Computed values

At the PBEsol level, LuCr4C4 (I4/m, tetragonal) shows a volume of the conventional unit cell (18 atoms) of 184.3 Å³.

According to r2SCAN, Cu2PbO2 (C2/c, monoclinic) has a volume of the conventional unit cell of 300.7 Å³, a number of formula units Z of 4 and a volume per atom of 15.03 Å³.

At the Stillinger-Weber (force field) level, ordered ZnSe0.5Te0.5 (Pmc21, orthorhombic) shows a volume of the conventional unit cell of 205.0 Å³ and a number of atoms in the cell of 8.

According to rSCAN, HfCuZn2 (F-43m, cubic) has a volume of the conventional unit cell (Z = 4) of 237.6 Å³ and a volume per atom of 14.85 Å³.

According to PBE, ferroelectric orthorhombic ZrO2 has a volume of the conventional unit cell (Z = 4) of 139.2 Å³ and a volume per atom of 11.60 Å³.

According to r2SCAN, Y3ScAs4 (Cmmm, orthorhombic) has a volume of the conventional unit cell of 378.9 Å³ and a number of formula units Z of 2.

At the LDA+U level, LiLa2FeO6 (R-3, rhombohedral) (remark: not the ground state) shows a volume of the conventional unit cell (hexagonal axes) of 319.0 Å³ and a number of atoms in the cell of 30.

At the HSE06 level, Ba2Sr2AsBiO (Imm2) shows a volume of the conventional unit cell of 459.3 Å³ and a number of formula units Z of 2.

At the rev-vdW-DF2 level, Bi4GeTe7 (P-3m1, trigonal) shows a volume of the conventional unit cell of 401.6 Å³ and a number of atoms in the cell of 12.

According to PBEsol, Sr2Sn4Te5S (C2/m, monoclinic) has a volume of the conventional unit cell of 757.4 Å³ and a number of formula units Z of 2.

At the r2SCAN+U level, CoMnFeF6 (Cm, monoclinic) shows a volume of the conventional unit cell of 225.4 Å³, a number of atoms in the cell of 18 and a volume per atom of 12.52 Å³.

At the r2SCAN level, Ti2Hf3Nb2C7 (Imm2, orthorhombic) shows a volume of the conventional unit cell (Z = 2) of 322.1 Å³.